VSrO<sub>3</sub> (space group C222<sub>1</sub>) was studied in r2SCAN, where its cell volume V (40 atoms) equals 478.0 Å³.